First-principles data

crystal & space group & method & unit cell volume (Z = 1) [Å³] \\
\hline
Ag1 Cr1 S4 W1 & P2/m & MACE-MPA-0 (machine-learned potential) & 150.5 \\